Computed values

Sr6Ga5N (R-3c), (10-11) surface, ending in Sr (out of Sr2Ga) over Sr and N by r2SCAN => electron work function 2.8 eV
SmRhZn (No. 62), (100) face, top layer Sm, then Zn by r2SCAN => electron work function 2.8 eV